{"formula": "Co4GaAl3", "sg": "Pmmm", "xc": "DFT (r2SCAN)", "electronic density of states at the Fermi level N(E_F) [per eV per atom]": 0.19}